Simulation summary

[DFT (r2SCAN)] Ta4MoC4 (I4/m): resistivity times mean free path along worst axis = 27.5 ×10⁻¹⁶ Ω m²